Simulation summary

Q: What does DFT-r2SCAN give for CaGaIO₆ in P-31c?
A: The size of the Ga NMR quadrupolar coupling C_Q is 9.31 MHz, the highest nuclear quadrupole resonance frequency of gallium is 4.65 MHz, the EFG V_zz (I) is 1.83 ×10²¹ V/m², the (V_xx − V_yy)/V_zz at the I site is 0.00, the size of the I NMR quadrupolar coupling C_Q is 30.5 MHz and the highest nuclear quadrupole resonance frequency of iodine is 9.15 MHz.

Q: What does mBJ give for RbCuC2 in P42/mmc?
A: The threshold energy for strong absorption (10 per micrometer) is 2.896 eV, the spectral reflectance at 589 nm is 11.43 %, the refractive index at 589 nm is 2.022, the imaginary refractive index (589 nm) is 0.000, the refractive index at 193 nm is 1.477 and the imaginary refractive index (193 nm) is 0.380.

Task: estimate the DFT-r2SCAN result for gallogermanate bromide sodalite (Na₄Ga₃Ge₃O₁₂Br) (calculated at 300 K).
Answer: κ_ph 3.2 W/(m K), isotopically pure lattice thermal conductivity 3.3 W/(m K), polycrystalline lattice thermal conductivity (100 nm grain size) 2.0 W/(m K), thermal diffusivity due to phonons 1.7 mm²/s, volumetric heat capacity at constant volume 1.89 MJ/(m³ K) and heat-capacity-weighted anharmonic linewidth (% of frequency) 2.4

Task: estimate the DFT-r2SCAN result for SrCaPdAg in Amm2.
Answer: ε_1 at 633 nm -8.2 and optical dielectric constant (imaginary part, 633 nm) 13

Task: estimate the DFT-PBEsol result for ordered Rb₂Se₀.₅Te₀.₅ in R-3m ((11-20) in-plane biaxial strain of -3.6%) (remark: without LO-TO splitting).
Answer: highest optical phonon frequency at Γ 116 cm-1

Task: estimate the DFT-PBEsol result for BeHgS₂ in Pmn2₁.
Answer: heat of formation -0.6 eV per atom

Q: What does DFT-HSE06 give for a Hᵢ center in thoreaulite (SnTa₂O₆)?
A: The transition level (+1/-1) above E_v is 2.48 eV and the transition level (+1/-1) below E_c is 0.55 eV.

Q: What does DFT-r2SCAN give for Nb₆Si₂O₁₁ in R-3m?
A: The shear modulus of elasticity is 74 GPa and the Young modulus is 190 GPa.

Q: What does DFT-r2SCAN give for CaSc₃Au₄ in R-3m?
A: The EFG V_zz (Ca) is -0.37 ×10²¹ V/m², the (V_xx − V_yy)/V_zz at the Ca site is 0.00, the size of the Ca NMR quadrupolar coupling C_Q is 0.364 MHz and the highest nuclear quadrupole resonance frequency of calcium is 0.078 MHz.

Task: estimate the DFT-r2SCAN result for HfAuIn in F-43m.
Answer: bulk modulus B_0 127 GPa

Task: estimate the OFR2 result for nickel monoselenide (NiSe) in R-3m.
Answer: density of states N(E) averaged over approximately E_F ± 0.2 eV 0.756 states/eV per atom and Fermi velocity averaged over the Fermi surface 4.061 10⁵ m/s

Task: estimate the DFT-HSE06 result for CaSiP₂ in I-42d.
Answer: calculated minimum direct energy gap 2.26 eV

Task: estimate the r2SCAN+rVV10 result for CsBiHgTe₃ in Cmcm.
Answer: electron effective mass along c 0.047 mₑ and electron effective mass m_e* along the a direction 0.54 mₑ

Q: What does DFT-r2SCAN give for ordered Zr₀.₇₅Ti₀.₂₅N in C2/m?
A: The mean atomic volume is 11 Å³ per atom.

Task: estimate the DFT-r2SCAN result for Sc2HfGa in P4/mmm.
Answer: interband ε_2 at 0.5 eV 52, interband ε_2 at 0.75 eV 38, interband ε_2 at 1 eV 33, interband ε_2 at 1.25 eV 25, interband ε_2 at 1.5 eV 22 and interband ε_2 at 2 eV 17

Q: What does HSE06 with spin–orbit coupling give for ordered Cd₀.₂Zn₀.₈Te in P3m1?
A: The intrinsic electrical conductivity divided by the relaxation time at 900 K is 0.00013 ×10¹⁸ per Ω m s.

Q: What does DFT-r2SCAN give for Zr₂GeTe in R3m?
A: The r.m.s. velocity on the Fermi surface is 3.03 10⁵ m/s, the ħω_p,a is 1.05 eV, the ω_p (E ∥ b) is 1.05 eV and the plasma frequency ω_p along c is 0.74 eV.

Task: estimate the DFT-r2SCAN result for HfV₃C₂As₂ in P3m1.
Answer: EFG V_zz (Hf) 7.00 ×10²¹ V/m², (V_xx − V_yy)/V_zz at the Hf site 0.00, size of the Hf NMR quadrupolar coupling C_Q 570 MHz and highest nuclear quadrupole resonance frequency of hafnium 122 MHz

Task: estimate the DFT-r2SCAN result for Zr4SbN2S in P-6m2.
Answer: N_4d(E_F) of Zr in states/(eV·Zr atom) 0.54, N_5s(E_F) of Sb in states/(eV·Sb atom) 0.008, N_5p(E_F) of Sb in states/(eV·Sb atom) 0.057, N_2p(E_F) of N in states/(eV·N atom) 0.054 and N_3p(E_F) of S in states/(eV·S atom) 0.049

Q: What does DFT-PBEsol give for BaZnS2 in P42/m?
A: The density ρ is 3.623 g/cc, the mean nearest-neighbour distance is 2.540 Å, the unit cell dimension a is 6.894 Å, the lattice parameter c is 5.146 Å and the mean bond length at the S site for 2-fold coordination is 2.357 Å.

Q: What does DFT-r2SCAN give for Fe₂RhCu in Cmmm?
A: The minimum iron–copper bond distance d_min is 2.59 Å and the minimum iron–rhodium bond distance d_min is 2.59 Å.

Q: What does r2SCAN+rVV10 with HSE06 band edges give for the SrF₂(111)–RuAl(110) interface?
A: The n-type SBH is 3.26 eV.

Task: estimate the DFT-HSE06 result for Mo on Ti's site in anatase TiO2 in I41/amd (remark: further charges may be stable).
Answer: zero-phonon line (ZPL) for hole capture at q = +1 2.79 eV, d_FC (hole capture, initial charge state +1) 0.94 eV, average phonon energy for hole capture in charge state +1 85 meV, HR factor S, lower limit (h⁺ capture, charge state +1) 11.0, classical NMP hole-capture barrier (initial charge state +1) 0.92 eV and emission peak energy for radiative hole capture in charge state +1 1.85 eV

Q: What does r2SCAN shifted to the HSE06 gap give for Na₃USn₂S₆ in C2/m?
A: The calculated onset energy in excess of the band gap E_g is 0.18 eV, the absorption threshold for vertical transitions at α = 10 μm⁻¹ is 2.25 eV, the linear absorption coefficient (direct transitions, 589 nm) is 7.0 per μm and the ideal solar cell efficiency for a 0.5 μm thick absorber with direct absorption only is 24.8 %.

Q: What does DFT-r2SCAN give for Cd3Hg3S2Se4 in P-3m1?
A: The heat of formation is -0.4 eV per atom.

Task: estimate the r2SCAN+rVV10 shifted to the HSE06 gap result for C₇H₈OS₂ in Pca2₁.
Answer: RI (long-wavelength limit) 1.90, high-frequency dielectric constant ε_∞ 3.61, refractive index at 589 nm 1.96, long-wavelength refractive-index anisotropy 0.111, double refraction for 589 nm light 0.138 and V-number 18

Q: What does DFT-r2SCAN give for ordered Ge₀.₅Si₀.₅ in C2/m (calculated at 600 K)?
A: The percentage ratio of third-order to harmonic forces under classical thermal sampling is 21, the percent of heat-carrying phonon scattering due to four-phonon processes is 10 and the coherence contribution to lattice thermal conductivity in percent is 1.

Task: estimate the DFT-r2SCAN result for Au₅SnSb₂ in P2₁/m.
Answer: heat of formation 0.0 eV per atom

Q: What does r2SCAN+rVV10 give for KCaYBr₆ in P-31c?
A: The size of the Ca NMR quadrupolar coupling C_Q is 0.199 MHz, the highest nuclear quadrupole resonance frequency of calcium is 0.043 MHz, the EFG V_zz (Y) is -0.165 ×10²¹ V/m², the (V_xx − V_yy)/V_zz at the Y site is 0.00, the EFG V_zz (Br) is -8.01 ×10²¹ V/m² and the (V_xx − V_yy)/V_zz at the Br site is 0.73.

Q: What does r2SCAN+D3 give for KBaB₅O₉ in P2₁/c?
A: The unit cell dimension a is 6.673 Å, the b is 14.421 Å, the lattice parameter c is 8.390 Å and the unit cell parameter beta is 104.53 degrees.

Q: What does Stillinger-Weber (force field) give for Cd₅SSe₃Te in R3m (-1.2% [11-20] uniaxial strain)?
A: The mean atomic volume is 28 Å³ per atom.

Task: estimate the DFT-r2SCAN result for Ti₄CuAlC₂ in P-6m2.
Answer: EFG V_zz (Cu) -4.75 ×10²¹ V/m², (V_xx − V_yy)/V_zz at the Cu site 0.00, size of the Cu NMR quadrupolar coupling C_Q 25.3 MHz, highest nuclear quadrupole resonance frequency of copper 12.6 MHz, EFG V_zz (Al) -4.34 ×10²¹ V/m² and (V_xx − V_yy)/V_zz at the Al site 0.00